Calculated properties

ZrAg2S3 (space group Cc); r2SCAN; m_e* (DOS): 3.0 m_e; 300 K effective density of conduction-band states N_C: 1.3e+20 per cm³; energy offset of the second conduction band from the first: 0.00 eV; m_h*: 1.0 m_e; m_dh*: 1.3 m_e; effective density of states in the valence band at 300 K: 3.9e+19 per cm³
Y3MgRh4 (space group R-3m); r2SCAN; ħω_p: 4.94 eV; RMS Fermi velocity: 7.31 ×10⁵ m/s; resistivity–mean free path product (ρλ): 15.5 ×10⁻¹⁶ Ω m²; minimum plasma frequency: 4.86 eV; ω_p,max: 5.10 eV; resistivity–mean free path product along the best axis: 14.5 ×10⁻¹⁶ Ω m²
CuBa2TeO6 (space group I4/mmm), at 300 K; r2SCAN; frequency at which the normalised accumulated lattice thermal conductivity reaches 50%: 78 cm⁻¹; frequency at which the normalised accumulated lattice thermal conductivity reaches 90%: 285 cm⁻¹
WVNb (space group Imma); r2SCAN; electron occupation of the 4d subshell per niobium atom: 4.1; occupied Nb 4d band center relative to the Fermi level: -2.02 eV; electron occupation of the 3d subshell per vanadium atom: 3.9; occupied V 3d band center relative to the Fermi level: -1.73 eV; electron occupation of the 5d subshell per tungsten atom: 5.0; occupied W 5d band center relative to the Fermi level: -2.52 eV
TlLiBr2 (space group Cmcm); WC; calculated bandgap energy: 2.96 eV
Ga2SnSe4 (space group Cccm), Se vacancy, site 8l at 0.23 0.92 0, in the growth that favours it most; r2SCAN+rVV10 with HSE06 band edges (remark: further charges may be stable; The perfect crystal gains by a distortion that a defect or a carrier set off in another calculation, so it is probably unstable at 0 K, and these numbers are for the undistorted form); ΔE_f(q = +2) with the Fermi energy at the VBM: -0.16 eV; ΔE_f(q = 0) with the Fermi energy at the VBM: 1.43 eV
cristobalite-type BPO4 (space group I-4), interstitial H (H_i); HSE06; E(-/+) - E_VBM: 5.41 eV; E_CBM - E(-/+): 4.11 eV
Ga9Ni13 (space group C2/m); r2SCAN; shear modulus G: 73.8 GPa; Young's modulus of elasticity: 194 GPa; Poisson ratio (ν): 0.32; density ρ: 8.78 g/cm3; bulk modulus: 175 GPa; elastic anisotropy (universal index): 0.49